Calculated properties

[PBEsol] tetragonal Cu₆AlGe (copper aluminum germanide) [P4/mmm]: density of states N(E) averaged over approximately EF ± 0.2 eV = 0.295 states/eV per atom, GH = 56.07 GPa, isotropic Young's modulus in the Voigt–Reuss–Hill (VRH) scheme = 149.7 GPa, stiffness matrix element C11 = 190.1 GPa, stiffness matrix element C12 = 133.8 GPa, stiffness matrix element C13 = 130.0 GPa
[r2SCAN+rVV10] trigonal TlCaLaBr₆ (thallium calcium lanthanum bromide) [P-31c]: highest-frequency La NQR line = 1.65 MHz, EFG tensor eigenvalue Vzz for Br = -7.21 ×10²¹ V/m², asymmetry parameter of the electric field gradient at Br = 0.40, modulus of the bromine nuclear quadrupole coupling e²Qq/h = 53.8 MHz, highest-frequency Br NQR line = 27.6 MHz
[r2SCAN] hexagonal Hf-Co-In compound Hf₆CoIn₂ [P-62m]: ΔHf = -0.25 eV atom⁻¹
[r2SCAN] orthorhombic Mn₂Pd₅As (manganese palladium arsenide) [Pbam]: number of 4p electrons per arsenic atom in filled states = 3.6, arsenic 4p band centre (filled states only, Fermi level at zero) = -4.95 eV
[r2SCAN] Ti2Sn3 [Cmce], (101) surface, ending in 2 Sn over Ti: surface energy γ = 1.06 J m⁻²
[r2SCAN shifted to the HSE06 gap] trigonal BiInV₂O₈ (bismuth indium vanadium oxide) [P-3m1]: direct absorption onset at α = 1 μm⁻¹ = 4.32 eV, calculated blueshift of the absorption onset from the bandgap = 0.23 eV, direct absorption onset at α = 10 μm⁻¹ = 4.43 eV, α_dir(589 nm) = 0.00 per μm, ideal solar conversion efficiency of a 0.5 micron thick PV cell without phonon-assisted absorption = 0.0 %
[r2SCAN] tetragonal Cr-Pd-Sn compound CrPd₁₄Sn [P4/mmm]: number of 5p electrons per tin atom in filled states = 2.5, tin 5p band centre (filled states only, Fermi level at zero) = -4.34 eV
[r2SCAN+rVV10] Cs2NiSb2 [Cmcm]: E_above_hull = 28 meV/atom, cohesive energy = 2.88 eV atom⁻¹, mass density = 5.17 g/cc, ΔEf with SOC = -0.471 eV atom⁻¹
[HSE06] triclinic LaO₂ (lanthanum oxide) [P-1]: calculated Eg^dir = 2.47 eV
[HSE06] monoclinic Mg₃SSe₂(010) [Cc], 6.2 Å thick film: conduction band minimum below the vacuum level = 2.84 eV
[HSE06] AgAuIn3AsTe4 [C2]: calculated Eg^dir = 0.95 eV
[PET-MAD-S 1.6 (machine-learned potential)] MgHfZr [P21/m], 2 + 2 superlattice: compression modulus = 64 GPa
[r2SCAN] trigonal AcScIrO₆ (actinium scandium iridium oxide) [P312]: EFG tensor eigenvalue Vzz for Sc = 1.49 ×10²¹ V/m², asymmetry parameter of the electric field gradient at Sc = 0.04, modulus of the scandium nuclear quadrupole coupling e²Qq/h = 7.95 MHz, highest-frequency Sc NQR line = 1.70 MHz, EFG tensor eigenvalue Vzz for Ac = -21.3 ×10²¹ V/m², asymmetry parameter of the electric field gradient at Ac = 0.01
[r2SCAN] tetragonal Y₂FePt₄Ge₃ (yttrium iron platinum germanide) [P-4m2]: product of resistivity and electron mean free path along the least favourable axis = 326 ×10⁻¹⁶ Ω m²
[r2SCAN] monoclinic Hf-Ti-Co-Bi compound HfTiCo₂Bi₂ [Pm]: number of 5d electrons per hafnium atom in filled states = 3.1, occupied Hf 5d band center relative to the valence band maximum = -2.08 eV, number of 3d electrons per titanium atom in filled states = 2.9, occupied Ti 3d band center relative to the valence band maximum = -1.37 eV, number of 3d electrons per cobalt atom in filled states = 8.1, occupied Co 3d band center relative to the valence band maximum = -1.24 eV
[r2SCAN+rVV10] La4Mn2As5 [P-3m1]: bare plasma frequency ωpl = 2.03 eV, RMS Fermi velocity = 3.73 ×10⁵ m/s, figure of merit ρ0λ = 45.2 ×10⁻¹⁶ Ω m², smallest principal plasma frequency = 1.34 eV, max. plasma freq. = 2.30 eV, product of bulk resistivity and mean free path (ρ0λ) along the optimal axis = 35.4 ×10⁻¹⁶ Ω m²
[r2SCAN+rVV10] non-crystalline Zr₀.₆La₀.₄O₁.₁N₀.₄₇ (remark: a learned potential made the glass): harmonic heat capacity at 100 K = 0.170 J/g·K, harmonic heat capacity at 150 K = 0.250 J/g·K, harmonic heat capacity at 200 K = 0.309 J/g·K, harmonic heat capacity at 250 K = 0.350 J/g·K, harmonic heat capacity at 300 K = 0.379 J/g·K, harmonic heat capacity at 400 K = 0.415 J/g·K
[r2SCAN, quasi-harmonic to first order] monoclinic La-Ga-Pb compound La₂Ga₂Pb₃ [C2/m]: αV/3 at 300 K (r2SCAN) = 16.05 ×10⁻⁶ K⁻¹, mean linear CTE (300–1000 K, r2SCAN) = 16.4 ×10⁻⁶ K⁻¹, thermodynamic Gruneisen parameter γth at T = 300 K from the r2SCAN meta-GGA = 1.65, (∂P/∂T)_V at 300 K (r2SCAN) = 2.34 MPa/K
[r2SCAN] orthorhombic Mg-Pd-Bi compound Mg₆Pd₂Bi [Immm]: N(EF) including spin-orbit coupling = 0.37 per eV per atom
[GAM] CuIn2AsSe2 [I-4m2]: calculated band gap = 0.00 eV
[r2SCAN+rVV10] triclinic C₁₂H₁₅ClN₄O₃ [P-1]: ΔHf = -0.28 eV atom⁻¹
[r2SCAN] orthorhombic Ti-V-Rh compound Ti₆VRh₅ [Immm]: bare plasma frequency ωpl = 3.52 eV, RMS Fermi velocity = 3.27 ×10⁵ m/s, figure of merit ρ0λ = 14.1 ×10⁻¹⁶ Ω m², smallest principal plasma frequency = 2.64 eV, max. plasma freq. = 4.59 eV, product of bulk resistivity and mean free path (ρ0λ) along the optimal axis = 8.50 ×10⁻¹⁶ Ω m²
[r2SCAN] RbBa2(N3)5 [P2/c]: Froehlich coupling parameter of the electron polaron = 6.86, hole Fröhlich coupling constant = 11.2, effective LO phonon energy ħω_LO = 28 meV
[r2SCAN + SOC] Mg3In2F8 [C2/m], electrons: S at carrier concentration 1e+18 cm⁻³ and T = 600 K = -672 μV K⁻¹, S at carrier concentration 1e+19 cm⁻³ and T = 600 K = -474 μV K⁻¹, S at carrier concentration 1e+20 cm⁻³ and T = 600 K = -279 μV K⁻¹, S at carrier concentration 1e+21 cm⁻³ and T = 600 K = -103 μV K⁻¹